## orthorhombic Ba4Ti3O10 (space group Fmm2)
r2SCAN meta-GGA results
average lattice thermal conductivity κL at 300 K without isotope scattering (Boltzmann transport equation, r2SCAN): 3.48 W m⁻¹ K⁻¹
τ_4ph⁻¹/τ_tot⁻¹ for heat-carrying modes (r2SCAN-BTE, T = 300 K): 7 %

## matlockite-type strontium fluoride chloride
r2SCAN meta-GGA results
average lattice thermal conductivity κL at 300 K without isotope scattering (Boltzmann transport equation, r2SCAN): 3.28 W m⁻¹ K⁻¹
τ_4ph⁻¹/τ_tot⁻¹ for heat-carrying modes (r2SCAN-BTE, T = 300 K): 10 %

## cubic LiBa4Sb3O12 (space group Im-3m)
r2SCAN meta-GGA results
average lattice thermal conductivity κL at 300 K without isotope scattering (Boltzmann transport equation, r2SCAN): 2.30 W m⁻¹ K⁻¹
τ_4ph⁻¹/τ_tot⁻¹ for heat-carrying modes (r2SCAN-BTE, T = 300 K): 18 %

## monoclinic Ca2ScSbO6 (space group P21/c)
r2SCAN meta-GGA results
average lattice thermal conductivity κL at 300 K without isotope scattering (Boltzmann transport equation, r2SCAN): 6.96 W m⁻¹ K⁻¹
τ_4ph⁻¹/τ_tot⁻¹ for heat-carrying modes (r2SCAN-BTE, T = 300 K): 9 %

## LiNbO3-type zinc metatitanate
r2SCAN meta-GGA results
average lattice thermal conductivity κL at 300 K without isotope scattering (Boltzmann transport equation, r2SCAN): 5.35 W m⁻¹ K⁻¹
τ_4ph⁻¹/τ_tot⁻¹ for heat-carrying modes (r2SCAN-BTE, T = 300 K): 11 %